DFT results

Formula; Space group; Case; Theory; Remark; Result
C₁₆H₂₀O₂P₂; P2₁/c, monoclinic; -; hybrid DFT (HSE06); -; calculated bandgap energy 3.40 eV
calcium peroxide; C2/c, monoclinic; under biaxial strain of -1.5% in the (001) plane; DFT (PBEsol); -; "ΔE vs. the undeformed cell 3.865 meV per atom; mean in-plane stress σ_∥ (positive = tensile) -3.091 GPa"
UPb₃S₆; P2₁/c, monoclinic; -; r²SCAN+rVV10; -; "convex hull distance ΔE_hull 64 meV per atom; cohesive energy 4.27 eV atom⁻¹; crystallographic density D_x 6.73 g cm⁻³; formation energy with SOC -0.836 eV atom⁻¹"
Ti₅Mn₃Y₃Ca₅O₂₄; P1, triclinic; -; r²SCAN+U shifted to the HSE06 gap; -; "long-wavelength index of refraction 2.26; electronic part of the relative permittivity (ε_el) 5.13; real part of the complex refractive index at 589 nm 2.66; birefringence in the long-wavelength limit 0.100; optical anisotropy Δn (589 nm) 0.661; direct optical absorption onset E_onset at 1 μm⁻¹ 2.06 eV"
CrAs₂Se₆; R3, rhombohedral; -; r²SCAN+rVV10; -; net magnetization 0.23 μB per atom
CuMnSc₂C; P4/mmm, tetragonal; -; hybrid DFT (HSE06); "not the ground state; doubtful: it includes the strain energy of another functional's geometry"; formation enthalpy -0.22 eV atom⁻¹
InReZr₂; Fm3̄m, cubic; -; DFT (r2SCAN); the crystal is unstable; energy liberated on incorporation of H₂ 7.97 eV per molecule
Ag₃SbSe₂S₂; C2, monoclinic; -; r²SCAN with spin–orbit coupling; The undoped crystal's own electrons and holes change the coefficient by 10 μV/K or more up to 10¹⁸ per cm³ at 600 K and up to 10¹⁹ at 900 K, and the second set's often at heavier doping and lower temperature too. Those values, of which some even have their sign reversed, hang on the gap, and on giving electrons and holes the same relaxation time. r2SCAN usually makes a gap too narrow. HSE06 gives these bands a gap of 1.07 eV; "intrinsic σ/τ along the most conductive axis at 300 K 3.8e-05 ×10¹⁸ per Ω m s; intrinsic σ/τ along the most conductive axis at 600 K 0.023 ×10¹⁸ per Ω m s; intrinsic σ/τ along the most conductive axis at 900 K 0.26 ×10¹⁸ per Ω m s; σ_2/τ (undoped, 300 K) 1.9e-05 ×10¹⁸ per Ω m s; σ_2/τ (undoped, 600 K) 0.014 ×10¹⁸ per Ω m s; σ_2/τ (undoped, 900 K) 0.18 ×10¹⁸ per Ω m s"